Calculated properties

| Formula | Space group | Method | Result |
|---|---|---|---|
| tetragonal AgAu6Ge | No. 123 | r2SCAN | theoretical bandgap energy 0.00 eV |
| Pd4Cu5Ge | P-1 | r2SCAN | elastic constant C45 4.6 GPa; elastic constant C46 11.7 GPa; elastic constant C56 16.4 GPa |